| crystal | symmetry | case | method | conduction-band deformation potential [eV] |
|---|---|---|---|---|
| Cu2Ga2Te3S | C2, No. 5 | - | strained cells' levels (r2SCAN, without spin-orbit coupling) | 6.4 |
| ordered W0.75Mo0.25Te2 | P6_3/mmc, No. 194 | temperature: 900, bands: hse06, carriers: electrons, doping: 19 | strained cells' levels (r2SCAN, without spin-orbit coupling) | 1.8 |
| BiGaS3 | P2_1/m, No. 11 | - | strained cells' levels (r2SCAN, without spin-orbit coupling) | 2.8 |